{"compound": "Li2MgSiSe4", "space_group": "Pc", "method": "r2SCAN+rVV10", "cell volume [Å³]": 375.5, "number of atoms in the cell": 16}
{"compound": "BiGeNbSe6", "space_group": "P-1", "method": "r2SCAN+rVV10", "unit cell volume [Å³]": 938.2, "number of formula units Z": 4, "volume per atom [Å³]": 26.06}
{"compound": "vanadium disulfide (VS₂)", "space_group": "R3m", "method": "rVV10", "volume of the unit cell (hexagonal axes, Z = 3) [Å³]": 160.2, "volume per atom [Å³]": 17.80}
{"compound": "LiRuSn₂", "space_group": "Fm3̄m", "method": "r2SCAN", "volume of the unit cell (16 atoms) [Å³]": 274.6}
{"compound": "RbAgTe", "space_group": "P2₁3", "method": "PBEsol", "unit cell volume [Å³]": 416.0, "number of formula units Z": 4}
{"compound": "LiCd₅As₃Se", "space_group": "Ibca", "method": "r2SCAN+rVV10", "conventional cell volume [Å³]": 3954, "number of atoms in the cell": 160}
{"compound": "Pd₃Bi₂Se₂", "space_group": "C2/m", "method": "PET-MAD-S 1.6 (machine-learned potential)", "unit cell volume [Å³]": 626.7, "number of formula units Z": 4}
{"compound": "TaNb₃B₄O₁₆", "space_group": "P4̄m2", "method": "r2SCAN", "unit cell volume [Å³]": 212.9, "number of atoms in the cell": 24}